Formula & Symmetry & Case & Theory & Remark & Result \\
\hline
GaAsO4 & C2221 & holes & HSE06 + spin-orbit coupling & The holes are so heavy that they may hop rather than move in bands, which the calculation assumes & Seebeck coefficient α for a doping density of 1e+18/cm³ at 600 K 834 μV/K; Seebeck coefficient α for a doping density of 1e+19/cm³ at 600 K 636 μV/K; Seebeck coefficient α for a doping density of 1e+20/cm³ at 600 K 438 μV/K; Seebeck coefficient α for a doping density of 1e+21/cm³ at 600 K 242 μV/K \\
IrH$_{2}$Cl$_{6}$ & C2/c & - & r2SCAN+rVV10 & - & magnetic moment per atom 0.00 μB/atom \\